With r2SCAN and r2SCAN+rVV10, we obtain for ordered MgTe0.8Se0.2 (space group P3m1) (remark: signs depend on the cell's orientation) an electrons' part of the Pockels coefficient (r13) of -0.69 pm/V, an electrons' part of the Pockels coefficient (r51) of -0.67 pm/V, an electrons' part of the Pockels coefficient (r33) of 1.17 pm/V and an electrons' part of the Pockels coefficient (r22) of 0.05 pm/V.
With r²SCAN, we obtain for LiY2Os (space group Fm-3m) a wavelength (dip in reflectance) of 390 nm and a reflectance (dip in reflectance) of 29 %.